Calculated properties

According to r2SCAN+rVV10 with HSE06 band edges, MgAl2Se4(0001) grown on ZnCl2(110) has a barrier height for holes going from the film to the substrate of 3.07 eV and a barrier height for electrons going from the substrate to the film of -0.54 eV.
According to r2SCAN+rVV10 with HSE06 band edges, rhombohedral LaAlO3(10-14) grown on CuInS2(110) has a barrier height for holes going from the film to the substrate of -2.51 eV and a barrier height for electrons going from the substrate to the film of 1.54 eV.
At the HSE06 level, cubic ZnS(110) grown on Si(110), coincidence cell 2 (remark: this method missed its lab check) shows a barrier height for holes going from the film to the substrate of -1.81 eV and a barrier height for electrons going from the substrate to the film of 0.46 eV. In experiments on the interface of Si with ZnS, the valence band offset is 1.7 eV (in size, (001) face, Si(001) substrate).
According to r2SCAN+rVV10 with HSE06 band edges, LaCrO3(100) grown on TmOI(001) (remark: 4f levels left out) has a barrier height for holes going from the film to the substrate of 0.49 eV and a barrier height for electrons going from the substrate to the film of 0.88 eV.
According to r2SCAN+rVV10 with HSE06 band edges, BaSrTi2O6(100) [perovskite (110)] grown on InGaSb2(100) [zincblende (110)] has a barrier height for holes going from the film to the substrate of -3.27 eV and a barrier height for electrons going from the substrate to the film of -0.08 eV.
According to r2SCAN+rVV10 with HSE06 band edges, P2/c GdTaO4(11-1) on Pn-3m SiC2N4(100) (remark: 4f levels left out) has a barrier height for holes going from the film to the substrate of -1.33 eV and a barrier height for electrons going from the substrate to the film of -1.29 eV.
At the r2SCAN+rVV10 with HSE06 band edges level, I41/amd HfSiO4(101) on P-4m2 AlInP2(112) [zincblende (110)] shows a barrier height for holes going from the film to the substrate of -2.73 eV and a barrier height for electrons going from the substrate to the film of 2.37 eV.
According to r2SCAN+rVV10 with HSE06 band edges, F-43m BAs(110) on Fm-3m CsH(100) has a barrier height for holes going from the film to the substrate of -0.762 eV and a barrier height for electrons going from the substrate to the film of -2.23 eV.
At the r2SCAN+rVV10 with HSE06 band edges level, AlTaO4(010) grown on SnO2(110) shows a barrier height for holes going from the film to the substrate of 1.87 eV and a barrier height for electrons going from the substrate to the film of 4.00 eV.
According to r2SCAN+rVV10 with HSE06 band edges, AlGaN2(100) [wurtzite (11-20)] grown on MgTi2O5(110) has a barrier height for holes going from the film to the substrate of 1.92 eV and a barrier height for electrons going from the substrate to the film of 1.86 eV.
According to r2SCAN+rVV10 with HSE06 band edges, SnO(001) grown on BiGaO3(001) has a barrier height for holes going from the film to the substrate of 2.51 eV and a barrier height for electrons going from the substrate to the film of -0.192 eV.
According to r2SCAN+rVV10 with HSE06 band edges, BaSiO3(001) grown on GeS(100) has a barrier height for holes going from the film to the substrate of -2.56 eV and a barrier height for electrons going from the substrate to the film of 2.21 eV.
According to r2SCAN+rVV10 with HSE06 band edges, MgWO4(010) grown on LiI(100) has a barrier height for holes going from the film to the substrate of -2.26 eV and a barrier height for electrons going from the substrate to the film of -2.41 eV.
At the r2SCAN+rVV10 with HSE06 band edges level, HfO2(010) [Pbca] grown on Ta3N5(110) shows a barrier height for holes going from the film to the substrate of -2.68 eV and a barrier height for electrons going from the substrate to the film of 1.09 eV.
According to r2SCAN+rVV10 with HSE06 band edges, TeO2(101) grown on SrNiF6(11-20) has a barrier height for holes going from the film to the substrate of 2.51 eV and a barrier height for electrons going from the substrate to the film of 2.80 eV.
At the r2SCAN+rVV10 with HSE06 band edges level, hexagonal BN(0001) grown on MnPS3(001), coincidence cell 2 shows a barrier height for holes going from the film to the substrate of 0.533 eV and a barrier height for electrons going from the substrate to the film of 3.06 eV.
According to r2SCAN+rVV10 with HSE06 band edges, SiSe2(100) grown on hexagonal MoS2(0001) has a barrier height for holes going from the film to the substrate of -0.579 eV and a barrier height for electrons going from the substrate to the film of 0.631 eV.
According to r2SCAN+rVV10 with HSE06 band edges, 4H SiC(11-20) grown on ZnSiN2(010) has a barrier height for holes going from the film to the substrate of 1.63 eV and a barrier height for electrons going from the substrate to the film of -0.108 eV.
At the r2SCAN+rVV10 with HSE06 band edges level, I-42d CuInSe2(101) on P63mc AlN(11-20) shows a barrier height for holes going from the film to the substrate of 1.93 eV and a barrier height for electrons going from the substrate to the film of -2.98 eV.
At the r2SCAN+rVV10 level, CuCl(100) grown on ZnSiAs2(100), coincidence cell 3 (remark: this method missed its lab check) shows a barrier height for holes going from the film to the substrate of 0.18 eV and a barrier height for electrons going from the substrate to the film of -0.25 eV.
According to r2SCAN+rVV10 with HSE06 band edges, GaAs(110) grown on Au2O3(110) has a barrier height for holes going from the film to the substrate of 1.14 eV and a barrier height for electrons going from the substrate to the film of -0.0569 eV.
According to r2SCAN+rVV10 with HSE06 band edges, KBr(100) grown on InGaO3(10-12) has a barrier height for holes going from the film to the substrate of 1.36 eV and a barrier height for electrons going from the substrate to the film of 3.58 eV.
At the r2SCAN+rVV10 with HSE06 band edges level, P4mm PbTiO3(100) on P-4m2 AlGaAs2(100) [zincblende (110)], fit 2 shows a barrier height for holes going from the film to the substrate of -1.85 eV and a barrier height for electrons going from the substrate to the film of -0.745 eV.
At the r2SCAN+rVV10 with HSE06 band edges level, Fm-3m SrS(100) on I41/amd ScPO4(110) shows a barrier height for holes going from the film to the substrate of 3.57 eV and a barrier height for electrons going from the substrate to the film of 0.273 eV.
At the r2SCAN+rVV10 with HSE06 band edges level, F-43m ZnS(110) on R-3m Bi2GeTe4(0001) shows a barrier height for holes going from the film to the substrate of -1.34 eV and a barrier height for electrons going from the substrate to the film of 1.72 eV.
According to r2SCAN+rVV10 with HSE06 band edges, LaYO3(110) grown on CaMg2N2(0001) has a barrier height for holes going from the film to the substrate of -2.02 eV and a barrier height for electrons going from the substrate to the film of 1.03 eV.
According to r2SCAN+rVV10 with HSE06 band edges, P21/m Zn3Mo2O9(001) on Pnma YF3(101) has a barrier height for holes going from the film to the substrate of 2.77 eV and a barrier height for electrons going from the substrate to the film of -3.14 eV.
At the r2SCAN+rVV10 with HSE06 band edges level, CrN(100) grown on CaSe(100) shows a barrier height for holes going from the film to the substrate of 0.494 eV and a barrier height for electrons going from the substrate to the film of -0.734 eV.
At the r2SCAN+rVV10 with HSE06 band edges level, R-3m YOF(0001) on P21/m PbTi3O7(001) shows a barrier height for holes going from the film to the substrate of -0.794 eV and a barrier height for electrons going from the substrate to the film of 2.58 eV.
At the r2SCAN+rVV10 level, ZnSnP2(100) grown on ZnGeAs2(100), coincidence cell 2 (remark: not checked against measurements) shows a barrier height for holes going from the film to the substrate of -0.39 eV and a barrier height for electrons going from the substrate to the film of 0.30 eV.
According to r2SCAN+rVV10 with HSE06 band edges, Fm-3m BaO(100) on Pa-3 PtP2(100) has a barrier height for holes going from the film to the substrate of -2.33 eV and a barrier height for electrons going from the substrate to the film of -0.857 eV.
According to r2SCAN+rVV10 with HSE06 band edges, F-43m AlP(110) on Cmcm La3TaO7(001) has a barrier height for holes going from the film to the substrate of 2.59 eV and a barrier height for electrons going from the substrate to the film of -0.08 eV.